DFT results

r2SCAN with HSE06 band edges gives a Zn antisite on the Si site in stannite copper zinc silicon sulfide (in the growth limit that most favours this defect) (remark: further charges may be stable) an E<sub>f</sub>(q = -1, E<sub>F</sub> = E<sub>VBM</sub>) of 2.04 eV and an E<sub>f</sub>(q = -2, E<sub>F</sub> = E<sub>VBM</sub>) of 3.34 eV.
r2SCAN with HSE06 band edges gives C replacing O in cotunnite hafnium oxide (space group Pnma, #62) (Wyckoff 4c, x = 0.48, y = 0.25, z = 0.84, in the chemical potential limit that most favors the defect) an E<sub>f</sub>(q = +4, E<sub>F</sub> = E<sub>VBM</sub>) of -5.52 eV, an E<sub>f</sub>(q = +3, E<sub>F</sub> = E<sub>VBM</sub>) of -3.46 eV, an E<sub>f</sub>(q = -1, E<sub>F</sub> = E<sub>VBM</sub>) of 6.69 eV and an E<sub>f</sub>(q = -2, E<sub>F</sub> = E<sub>VBM</sub>) of 9.90 eV.
r2SCAN with HSE06 band edges predicts that a Cu antisite on the Y site in CuO<sub>6</sub>Y<sub>3</sub> (space group P-1, #2) (2i site, fractional coordinates 0.39, 0.47, 0.73, in equilibrium with the competing phases the host would decompose into) (remark: further charges may be stable) has an E<sub>f</sub>(q = -1, E<sub>F</sub> = E<sub>VBM</sub>) of 2.91 eV.
r2SCAN with HSE06 band edges gives a Sn antisite on the Cu site in wurtz-stannite copper cadmium tin sulfide (in the growth limit that most favours this defect) (remark: further charges may be stable) an E<sub>f</sub>(q = +3, E<sub>F</sub> = E<sub>VBM</sub>) of 0.83 eV, an E<sub>f</sub>(q = +2, E<sub>F</sub> = E<sub>VBM</sub>) of 0.79 eV, an E<sub>f</sub>(q = +1, E<sub>F</sub> = E<sub>VBM</sub>) of 0.93 eV and an E<sub>f</sub>(q = 0, E<sub>F</sub> = E<sub>VBM</sub>) of 2.05 eV.
r2SCAN with HSE06 band edges predicts that interstitial Al in β-Al<sub>2</sub>Ca<sub>3</sub>N<sub>4</sub> (in the growth limit that most favours this defect) has an E<sub>f</sub>(q = +3, E<sub>F</sub> = E<sub>VBM</sub>) of -2.38 eV, an E<sub>f</sub>(q = 0, E<sub>F</sub> = E<sub>VBM</sub>) of 7.22 eV and an E<sub>f</sub>(q = -1, E<sub>F</sub> = E<sub>VBM</sub>) of 10.93 eV.
r2SCAN with HSE06 band edges gives H at an interstitial site in FK<sub>5</sub>O<sub>13</sub>Si<sub>4</sub>Y<sub>2</sub> (space group P2<sub>1</sub>/m, #11) (in the growth limit that most favours this defect) an E<sub>f</sub>(q = +1, E<sub>F</sub> = E<sub>VBM</sub>) of -2.14 eV and an E<sub>f</sub>(q = -1, E<sub>F</sub> = E<sub>VBM</sub>) of 6.04 eV.
r2SCAN+rVV10 with HSE06 band edges predicts that Sb on Sn's site in MgSnSb2 (space group I-42d) (in the growth that favours it most) has an E<sub>f</sub>(q = +1, E<sub>F</sub> = E<sub>VBM</sub>) of 0.30 eV, an E<sub>f</sub>(q = 0, E<sub>F</sub> = E<sub>VBM</sub>) of 1.00 eV and an E<sub>f</sub>(q = -1, E<sub>F</sub> = E<sub>VBM</sub>) of 2.13 eV.
r2SCAN with HSE06 band edges predicts that a Mg antisite on the Cu site in wurtz-stannite Cu<sub>2</sub>MgS<sub>4</sub>Si (in the growth limit that most favours this defect) (remark: further charges may be stable) has an E<sub>f</sub>(q = +1, E<sub>F</sub> = E<sub>VBM</sub>) of -0.21 eV and an E<sub>f</sub>(q = -1, E<sub>F</sub> = E<sub>VBM</sub>) of 5.46 eV.
r2SCAN with HSE06 band edges predicts that Ga replacing Ti in BaF<sub>10</sub>Ti<sub>2</sub> (space group C2/c, #15) (in the growth limit that most favours this defect) (remark: further charges may be stable) has an E<sub>f</sub>(q = +1, E<sub>F</sub> = E<sub>VBM</sub>) of 0.14 eV, an E<sub>f</sub>(q = 0, E<sub>F</sub> = E<sub>VBM</sub>) of 1.98 eV and an E<sub>f</sub>(q = -1, E<sub>F</sub> = E<sub>VBM</sub>) of 4.14 eV.
r2SCAN with HSE06 band edges gives Mn replacing Ga in CuPt-ordered AlAs<sub>2</sub>Ga (in the growth limit that most favours this defect) (remark: further charges may be stable) an E<sub>f</sub>(q = -1, E<sub>F</sub> = E<sub>VBM</sub>) of 1.40 eV and an E<sub>f</sub>(q = -2, E<sub>F</sub> = E<sub>VBM</sub>) of 4.08 eV.
r2SCAN with HSE06 band edges predicts that P replacing Si in As<sub>3</sub>SbSi<sub>2</sub>Zn<sub>2</sub> (space group C2, #5) (in the growth limit that most favours this defect) has an E<sub>f</sub>(q = +1, E<sub>F</sub> = E<sub>VBM</sub>) of 1.14 eV, an E<sub>f</sub>(q = 0, E<sub>F</sub> = E<sub>VBM</sub>) of 2.12 eV and an E<sub>f</sub>(q = -1, E<sub>F</sub> = E<sub>VBM</sub>) of 3.40 eV.
r2SCAN with HSE06 band edges gives interstitial F in barium zinc fluoride (BaZnF<sub>4</sub>) (space group Cmc2<sub>1</sub>, #36) (in the growth limit that most favours this defect) an E<sub>f</sub>(q = 0, E<sub>F</sub> = E<sub>VBM</sub>) of 1.63 eV and an E<sub>f</sub>(q = -1, E<sub>F</sub> = E<sub>VBM</sub>) of 3.07 eV.
r2SCAN with HSE06 band edges gives interstitial Mg in clinoenstatite-type magnesium metagermanate (in the growth limit that most favours this defect) (remark: further charges may be stable) an E<sub>f</sub>(q = +2, E<sub>F</sub> = E<sub>VBM</sub>) of -1.82 eV, an E<sub>f</sub>(q = +1, E<sub>F</sub> = E<sub>VBM</sub>) of 1.57 eV and an E<sub>f</sub>(q = 0, E<sub>F</sub> = E<sub>VBM</sub>) of 4.27 eV.
r2SCAN with HSE06 band edges predicts that interstitial O in barium metaniobate (BaNb<sub>2</sub>O<sub>6</sub>) (space group Pbam, #55) (in the growth limit that most favours this defect) has an E<sub>f</sub>(q = +1, E<sub>F</sub> = E<sub>VBM</sub>) of 1.40 eV, an E<sub>f</sub>(q = 0, E<sub>F</sub> = E<sub>VBM</sub>) of 2.33 eV, an E<sub>f</sub>(q = -1, E<sub>F</sub> = E<sub>VBM</sub>) of 4.67 eV and an E<sub>f</sub>(q = -2, E<sub>F</sub> = E<sub>VBM</sub>) of 6.42 eV.
r2SCAN with HSE06 band edges gives a Si vacancy in CdCu<sub>2</sub>SSe<sub>3</sub>Si (space group Cm, #8) (in the growth limit that most favours this defect) (remark: further charges may be stable) an E<sub>f</sub>(q = +2, E<sub>F</sub> = E<sub>VBM</sub>) of 2.62 eV, an E<sub>f</sub>(q = +1, E<sub>F</sub> = E<sub>VBM</sub>) of 3.14 eV, an E<sub>f</sub>(q = 0, E<sub>F</sub> = E<sub>VBM</sub>) of 3.91 eV, an E<sub>f</sub>(q = -1, E<sub>F</sub> = E<sub>VBM</sub>) of 4.92 eV, an E<sub>f</sub>(q = -3, E<sub>F</sub> = E<sub>VBM</sub>) of 6.62 eV and an E<sub>f</sub>(q = -4, E<sub>F</sub> = E<sub>VBM</sub>) of 8.67 eV.
r2SCAN with HSE06 band edges gives an Y vacancy in O<sub>4</sub>Y<sub>2</sub> (space group C2/m, #12) (μ<sub>i</sub> fixed by the host's decomposition phases) (remark: further charges may be stable) an E<sub>f</sub>(q = -2, E<sub>F</sub> = E<sub>VBM</sub>) of 6.72 eV and an E<sub>f</sub>(q = -3, E<sub>F</sub> = E<sub>VBM</sub>) of 9.10 eV.